DFT results

With PBE, we obtain for Hf3B2N2 (space group R-3m) an energy of formation of -1.4 eV/atom.
Calculations on CsMo2OBr5 (space group P4/mmm) with r2SCAN+U+rVV10 yield an energy of formation of -1.1 eV/atom.
Calculations on Sr2(HSO4)2(SO4) (space group C2/c) with r2SCAN+rVV10 yield an energy of formation of -2.0 eV/atom.
Calculations on Ta3PtB4 (space group P-6m2) with PBE yield an energy of formation of -0.7 eV/atom.
Calculations on TiVZnB2 (space group Amm2) with r2SCAN yield an energy of formation of -0.7 eV/atom.
With r2SCAN, we obtain for CaFe2P4 (space group I4/mmm) an energy of formation of -0.6 eV/atom.
Calculations on Lu3B2N4 (space group Immm) with r2SCAN yield an energy of formation of -1.6 eV/atom.
Calculations on K3Cu3Se2S (space group Cmcm) with r2SCAN+rVV10 yield an energy of formation of -0.8 eV/atom.
Calculations on Au3Cd (space group I4/mmm) with r2SCAN yield an energy of formation of -0.2 eV/atom.
With r2SCAN, we obtain for cubic SrF2 (space group Fm-3m) an energy of formation of -4.2 eV/atom. When SrF2 (Fm-3m) is measured, the formation enthalpy is -1216.3 kJ/mol (298 K).
Calculations on Ba4Pd8PN3Sb4 (space group I4mm) with PET-OMat-S (machine-learned potential) yield an energy of formation of -0.3 eV/atom.
With r2SCAN+rVV10, we obtain for BaCdSbH (space group P4/nmm) an energy of formation of -0.7 eV/atom.